Q: What does r2SCAN give for Zr3Si2GeN8 (space group Cm) (at 10 GPa)?
A: The effective mass of electrons is 0.30 m0.

Task: estimate the r2SCAN+U result for ZrFeF6 (space group Immm).
Answer: calculated direct band gap 3.12 eV

Q: What does HSE06 give for La2NiMnO6 (space group P21/c)?
A: The ΔH_f is -2.7 eV/atom.

Task: estimate the HSE06 result for MnMg3O4 (space group Pmmm) (biaxially strained by +0.8% in the (010) plane).
Answer: calculated band gap E_g 3.8 eV

Q: What does HSE06 give for interstitial Cl in amorphous La2Si2O7 (remark: this method missed its lab check; a learned potential made the glass)?
A: The σ of the vertical level E − E_V over sites, q = +1 → 0 is 0.41 eV and the σ of the vertical level E − E_V over sites, q = 0 → -1 is 0.27 eV.

Q: What does r2SCAN give for Zr3O3N2 (space group Cmc2_1)?
A: The shortest Zr–N distance is 2.05 Å and the shortest Zr–O distance is 2.05 Å.

Task: estimate the r2SCAN result for Pt3CoY2Si4 (space group P-4m2).
Answer: B_0 159 GPa

Q: What does PBEsol give for ZrZnF6 (space group P-31c)?
A: The elastic modulus C33 is 81.49 GPa, the elastic modulus C44 is 37.73 GPa, the Poisson's ratio (Voigt–Reuss–Hill average) is 0.105, the longitudinal wave speed c_L in a polycrystal is 3.820 km/s, the transverse elastic wave velocity in the polycrystal is 2.538 km/s and the Debye temperature from elastic wave velocities is 342.4 K.

Q: What does r2SCAN+U give for Sr6ScCrB6O18 (space group R-3)?
A: The local magnetic moment on Cr is 2.44 μ_B.

Q: What does PBEsol give for Zn2CdS3 (space group Cc) (pressurized to 8 GPa)?
A: The lowest q = 0 optical phonon frequency ν_opt (minus sign if imaginary) is 41.52 1/cm, the average high-frequency dielectric constant is 6.204 and the direction-averaged n(0) is 2.491.

Q: What does r2SCAN give for CuGdO3 (space group R-3c)?
A: The energy separation to the next valence band of the same spin is 0.16 eV.

Q: What does r2SCAN+rVV10 give for C28H26N4NiO10 (space group P-1)?
A: The atomic volume is 10 Å^3/atom.

Task: estimate the r2SCAN result for InZn2Sc2 (space group P4/mbm).
Answer: interband imaginary permittivity ε″ at 3 eV 11 and interband imaginary permittivity ε″ at 5 eV 9.2

Q: What does r2SCAN give for ZnPd3Ni (space group C2/c)?
A: The spontaneous magnetization is 0.20 T and the spin polarization at the Fermi level is -55 %.

Q: What does r2SCAN give for IrFrO3 (space group P6_3/mmc)?
A: The plasma energy is 2.62 eV, the Fermi velocity v_F (rms) is 3.26 ×10⁵ m/s, the interconnect figure of merit ρλ is 23.6 ×10⁻¹⁶ Ω m², the plasma frequency along the direction where it is lowest is 0.41 eV, the maximum plasma frequency is 4.51 eV and the ρ × λ (best axis) is 8.03 ×10⁻¹⁶ Ω m².

Q: What does r2SCAN+rVV10 give for a film of SiGe(110) on SnO(001)?
A: The work of separation is 0.763 J/m^2, the shortest interatomic distance across the interface is 2.60 Å and the interface dipole barrier is 0.779 eV.